DFT results

La2Pd3InAl4 (P-4m2) by r2SCAN meta-GGA → unit-cell volume (Z = 1) 206.2 Å³, volume per atom 20.62 Å³
TiNbCo6 (Fm-3m) by r2SCAN meta-GGA → unit-cell volume (Z = 4) 364.8 Å³